DFT results

formula  case  functional  remark  defect formation enthalpy with the Fermi energy at midgap [eV]
tialite (Al2TiO5)  Ga substituting for Ti, growth conditions giving the lowest defect formation energy  r²SCAN with HSE06 band edges  further charges may be stable  0.62